indium telluride In3Te2 (R-3m); derived from the Boltzmann equation for a metal (on r2SCAN's electron-phonon coupling, with PBEsol's spin-orbit correction); density × phonon-limited electrical resistivity at 300 K: 221.3 μΩ cm g/cm³